First-principles data

| formula | symmetry | system | theory | remark | result |
|---|---|---|---|---|---|
| tetragonal Ta$_{3}$Ir$_{4}$Zn | P4/mmm, tetragonal | - | r²SCAN | - | ε$_{2}$^inter(3 eV) 24; ε$_{2}$^inter(5 eV) 12 |
| monoclinic NiPt$_{2}$Sn$_{4}$ | C2/m, monoclinic | - | r²SCAN | - | second-order elastic constant C$_{11}$ 208 GPa; second-order elastic constant C$_{12}$ 65.8 GPa; second-order elastic constant C$_{13}$ 65.4 GPa; second-order elastic constant C$_{22}$ 109 GPa; second-order elastic constant C$_{23}$ 90.9 GPa; second-order elastic constant C$_{33}$ 137 GPa |
| orthorhombic LaGaO$_{3}$ | Pnma, orthorhombic | La$_{i}$, in the growth that favours it most | r2SCAN with HSE06 band edges | further charges may be stable | formation energy with the Fermi level at midgap 8.38 eV |
| cubic RhSbS | P2$_{1}$3, cubic | - | r2SCAN shifted to the HSE06 gap | - | direct absorption coefficient at 589 nm 7.7 per μm; photovoltaic efficiency limit of a 0.5 μm film from direct optical transitions 20.8 % |
| orthorhombic Ca$_{3}$Zn$_{2}$Al$_{9}$ | Immm, orthorhombic | - | r²SCAN | - | Ca 3d projected DOS at the Fermi level (states/eV per Ca atom) 0.36; Zn 3d projected DOS at the Fermi level (states/eV per Zn atom) 0.012; Al 3p projected DOS at the Fermi level (states/eV per Al atom) 0.24 |
| orthorhombic Na$_{2}$LiGaAs$_{2}$ | Cmce, orthorhombic | at 300 K | r²SCAN | - | median mean free path Λ of thermal energy carriers 20 nm; median heat-carrier speed 2.4 km s⁻¹; median lifetime of the phonons responsible for heat conduction 7.6 ps |
| orthorhombic Nb$_{14}$WSb | Cmmm, orthorhombic | - | r²SCAN | - | ε$_{2}$^inter(3 eV) 19; ε$_{2}$^inter(5 eV) 16 |
| tetragonal PbTa$_{2}$O$_{6}$ | P4/mmm, tetragonal | - | PBEsol | - | ⟨ε$_{∞}$⟩ 6.126; long-wavelength index of refraction (isotropic average) 2.475; birefringence n$_{∥}$ − n$_{⊥}$ relative to the optic axis -0.068 |
| Cu2In2TeS3 | C2 | at 300 K | r²SCAN | - | median mean free path Λ of thermal energy carriers 140 nm; median heat-carrier speed 2.3 km s⁻¹; median lifetime of the phonons responsible for heat conduction 64 ps |
| TaN-terminated ε-Fe2N-type Ta$_{2}$N($\bar{1}$2$\bar{1}$1) covered by Au(111) | - | - | r2SCAN+rVV10 | - | work of separation (WoS) 3.07 J/m^2; contact angle θ 0 °; equilibrium interface separation d$_{eq}$ 2.23 angstrom |
| trigonal Zr$_{3}$IBr$_{7}$ | P3m1, trigonal | - | HSE06 | - | calculated E$_{g}$^dir 1.45 eV; calculated band gap with SOC 1.38 eV |
| YAlS3 | Pnma | - | r²SCAN | - | m*$_{DOS}$ (electrons) 2.2 m0; effective conduction band density of states (300 K) 8.3e+19 per cm³; energy distance from the lowest conduction band to the next 0.00 eV; hole effective mass 0.89 m0; density of states effective mass of holes 1.0 m0; N$_{V}$ (300 K) 2.6e+19 per cm³ |
| monoclinic C$_{13}$H$_{14}$N$_{4}$OS | P2$_{1}$, monoclinic | - | r2SCAN+rVV10 | - | m*$_{DOS}$ (electrons) 4.8 m0; effective conduction band density of states (300 K) 2.6e+20 per cm³; energy distance from the lowest conduction band to the next 0.00 eV; hole effective mass 32 m0; density of states effective mass of holes 20 m0; N$_{V}$ (300 K) 2.3e+21 per cm³ |
| tetragonal EuSnP | P4/nmm, tetragonal | paired Eu-on-Sn and Sn-on-Eu antisites, charge: 0 | r2SCAN+rVV10 | - | total energy change on exchanging the positions of two nearby atoms 2.63 eV |
| MoO2Br2 | Cc | - | r2SCAN with spin–orbit coupling | The undoped crystal's own electrons and holes change the coefficient by 10 μV/K or more up to 10¹⁸ per cm³ at 900 K, and the second set's often at heavier doping and lower temperature too. Those values hang on the gap, and on giving electrons and holes the same relaxation time. r2SCAN usually makes a gap too narrow. HSE06 gives these bands a gap of 1.98 eV | intrinsic thermopower at 900 K with a scattering rate proportional to the density of states -269 μV/K |
| orthorhombic Ba$_{2}$Si$_{2}$Te$_{5}$ | Pna2$_{1}$, orthorhombic | - | r2SCAN+rVV10 | - | average Bader charge of Ba 1.41 e; average Bader charge of Si 0.66 e; average Bader charge of Te -0.83 e |